{"formula": "NbV₂Au₂", "sg": "I4/mmm", "xc": "r2SCAN with spin–orbit coupling", "V orbital moment for magnetization along [110] [Bohr magnetons]": -0.040, "Au orbital moment for magnetization along [110] [Bohr magnetons]": 0.008, "vanadium orbital moment m_orb for S ∥ c [Bohr magnetons]": -0.028}
{"formula": "MgGaAs (100) surface", "sg": "C2", "case": "film thickness 14.8 Å", "xc": "MACE-MPA-0 (machine-learned potential)", "remark": "doubtful", "surface energy γ [J m-2]": 0.41}